r2SCAN + SOC run on ZnAl2Te4 [#82] finished: undoped conductivity over relaxation time (a, 900 K) = 7.3e-05 ×10¹⁸ per Ω m s, undoped conductivity over relaxation time (c, 900 K) = 8e-05 ×10¹⁸ per Ω m s
r2SCAN + SOC run on Cu2HgSnSe2S2 [#5] (remark: The undoped crystal's own electrons and holes change the coefficient by 10 μV/K or more up to 10¹⁹ per cm³ at 300 K, up to 10²⁰ at 600 K and up to 10²⁰ at 900 K, and the second set's often at heavier doping and lower temperature too. Those values, of which some even have their sign reversed, hang on the gap, and on giving electrons and holes the same relaxation time. r2SCAN can close a real gap. HSE06 gives these bands a gap of 0.49 eV) finished: undoped conductivity over relaxation time (300 K) = 0.80 ×10¹⁸ per Ω m s, undoped conductivity over relaxation time (600 K) = 2.2 ×10¹⁸ per Ω m s, undoped conductivity over relaxation time (900 K) = 4.2 ×10¹⁸ per Ω m s
r2SCAN + SOC run on YMgCuP2 [#156] (remark: The undoped crystal's own electrons and holes change the coefficient by 10 μV/K or more up to 10¹⁹ per cm³ at 600 K and up to 10¹⁹ at 900 K, and the second set's often at heavier doping and lower temperature too. Those values hang on the gap, and on giving electrons and holes the same relaxation time. r2SCAN usually makes a gap too narrow. HSE06 gives these bands a gap of 0.77 eV) finished: undoped conductivity over relaxation time (a, 300 K) = 0.0020 ×10¹⁸ per Ω m s, undoped conductivity over relaxation time (a, 600 K) = 0.24 ×10¹⁸ per Ω m s, undoped conductivity over relaxation time (a, 900 K) = 1.5 ×10¹⁸ per Ω m s, undoped conductivity over relaxation time (c, 300 K) = 0.0011 ×10¹⁸ per Ω m s, undoped conductivity over relaxation time (c, 600 K) = 0.12 ×10¹⁸ per Ω m s, undoped conductivity over relaxation time (c, 900 K) = 0.69 ×10¹⁸ per Ω m s
r2SCAN + SOC run on CdP2 [#98] (remark: The undoped crystal's own electrons and holes change the coefficient by 10 μV/K or more up to 10¹⁸ per cm³ at 900 K, and the second set's often at heavier doping and lower temperature too. Those values hang on the gap, and on giving electrons and holes the same relaxation time. r2SCAN usually makes a gap too narrow. HSE06 gives these bands a gap of 1.36 eV) finished: undoped conductivity over relaxation time (a, 600 K) = 0.00021 ×10¹⁸ per Ω m s, undoped conductivity over relaxation time (a, 900 K) = 0.0095 ×10¹⁸ per Ω m s, undoped conductivity over relaxation time (c, 600 K) = 0.00082 ×10¹⁸ per Ω m s, undoped conductivity over relaxation time (c, 900 K) = 0.036 ×10¹⁸ per Ω m s
r2SCAN + SOC run on Si2Te [#63] (remark: The undoped crystal's own electrons and holes change the coefficient by 10 μV/K or more up to 10²⁰ per cm³ at 300 K, up to 10²⁰ at 600 K and up to 10²⁰ at 900 K, and the second set's often at heavier doping and lower temperature too. Those values, of which some even have their sign reversed, hang on the overlap, and on giving electrons and holes the same relaxation time. r2SCAN can close a real gap. HSE06 gives these bands a gap of 0.05 eV) finished: undoped conductivity over relaxation time (300 K) = 15 ×10¹⁸ per Ω m s, undoped conductivity over relaxation time (600 K) = 19 ×10¹⁸ per Ω m s, undoped conductivity over relaxation time (900 K) = 24 ×10¹⁸ per Ω m s
HSE06 + SOC run on BaAgP [P63/mmc] finished: undoped conductivity over relaxation time (a, 600 K) = 0.0075 ×10¹⁸ per Ω m s, undoped conductivity over relaxation time (a, 900 K) = 0.16 ×10¹⁸ per Ω m s, undoped conductivity over relaxation time (c, 600 K) = 0.0018 ×10¹⁸ per Ω m s, undoped conductivity over relaxation time (c, 900 K) = 0.034 ×10¹⁸ per Ω m s
HSE06 + SOC run on SrBiO3 [#167] finished: undoped conductivity over relaxation time (a, 300 K) = 260 ×10¹⁸ per Ω m s, undoped conductivity over relaxation time (a, 600 K) = 260 ×10¹⁸ per Ω m s, undoped conductivity over relaxation time (a, 900 K) = 260 ×10¹⁸ per Ω m s, undoped conductivity over relaxation time (c, 300 K) = 240 ×10¹⁸ per Ω m s, undoped conductivity over relaxation time (c, 600 K) = 240 ×10¹⁸ per Ω m s, undoped conductivity over relaxation time (c, 900 K) = 240 ×10¹⁸ per Ω m s
r2SCAN + SOC run on pilsenite (Bi4Te3) (remark: The undoped crystal's own electrons and holes change the coefficient by 10 μV/K or more up to 10¹⁹ per cm³ at 300 K, up to 10²⁰ at 600 K and up to 10²⁰ at 900 K, and the second set's often at heavier doping and lower temperature too. Those values, of which some even have their sign reversed, hang on the overlap, and on giving electrons and holes the same relaxation time. r2SCAN can close a real gap) finished: undoped conductivity over relaxation time (a, 300 K) = 8.5 ×10¹⁸ per Ω m s, undoped conductivity over relaxation time (a, 600 K) = 17 ×10¹⁸ per Ω m s, undoped conductivity over relaxation time (a, 900 K) = 29 ×10¹⁸ per Ω m s, undoped conductivity over relaxation time (c, 300 K) = 3.4 ×10¹⁸ per Ω m s, undoped conductivity over relaxation time (c, 600 K) = 6.7 ×10¹⁸ per Ω m s, undoped conductivity over relaxation time (c, 900 K) = 12 ×10¹⁸ per Ω m s
r2SCAN + SOC run on Cu4In3AlSe8 [P1] (remark: The undoped crystal's own electrons and holes change the coefficient by 10 μV/K or more up to 10¹⁹ per cm³ at 600 K and up to 10²⁰ at 900 K, and the second set's often at heavier doping and lower temperature too. Those values, of which some even have their sign reversed, hang on the gap, and on giving electrons and holes the same relaxation time. r2SCAN usually makes a gap too narrow. HSE06 gives these bands a gap of 1.01 eV) finished: undoped conductivity over relaxation time (third, 300 K) = 0.0046 ×10¹⁸ per Ω m s, undoped conductivity over relaxation time (third, 600 K) = 0.23 ×10¹⁸ per Ω m s, undoped conductivity over relaxation time (third, 900 K) = 0.98 ×10¹⁸ per Ω m s
r2SCAN + SOC run on MgGaN [#129] (remark: The undoped crystal's own electrons and holes change the coefficient by 10 μV/K or more up to 10²¹ per cm³ at 300 K, up to 10²¹ at 600 K and up to 10²¹ at 900 K, and the second set's often at heavier doping and lower temperature too. Those values, of which some even have their sign reversed, hang on the overlap, and on giving electrons and holes the same relaxation time. r2SCAN can close a real gap) finished: undoped conductivity over relaxation time (300 K) = 760 ×10¹⁸ per Ω m s, undoped conductivity over relaxation time (600 K) = 760 ×10¹⁸ per Ω m s, undoped conductivity over relaxation time (900 K) = 760 ×10¹⁸ per Ω m s
HSE06 + SOC run on Sb2Se2S [#160] finished: undoped conductivity over relaxation time (300 K) = 2.5e-05 ×10¹⁸ per Ω m s, undoped conductivity over relaxation time (600 K) = 0.018 ×10¹⁸ per Ω m s, undoped conductivity over relaxation time (900 K) = 0.23 ×10¹⁸ per Ω m s
HSE06 + SOC run on Hf2TiNi4Sb4 [#121] finished: undoped conductivity over relaxation time (600 K) = 0.0093 ×10¹⁸ per Ω m s, undoped conductivity over relaxation time (900 K) = 0.18 ×10¹⁸ per Ω m s
r2SCAN + SOC run on PtAsP [#198] (remark: The undoped crystal's own electrons and holes change the coefficient by 10 μV/K or more up to 10¹⁸ per cm³ at 900 K, and the second set's often at heavier doping and lower temperature too. Those values hang on the gap, and on giving electrons and holes the same relaxation time. r2SCAN usually makes a gap too narrow. HSE06 gives these bands a gap of 1.10 eV) finished: undoped conductivity over relaxation time (600 K) = 0.0050 ×10¹⁸ per Ω m s, undoped conductivity over relaxation time (900 K) = 0.13 ×10¹⁸ per Ω m s
HSE06 + SOC run on SrNb8O14 [#55] finished: undoped conductivity over relaxation time (600 K) = 0.0018 ×10¹⁸ per Ω m s, undoped conductivity over relaxation time (900 K) = 0.055 ×10¹⁸ per Ω m s
HSE06 + SOC run on C9H9Br2CuN2 [C2/m] (remark: The electrons are so heavy that they may hop rather than move in bands, which the calculation assumes) finished: undoped conductivity over relaxation time (600 K) = 5.3e-05 ×10¹⁸ per Ω m s, undoped conductivity over relaxation time (900 K) = 0.0033 ×10¹⁸ per Ω m s
HSE06 + SOC run on chalcopyrite BeSiAs2 [#122] finished: undoped conductivity over relaxation time (900 K) = 0.00067 ×10¹⁸ per Ω m s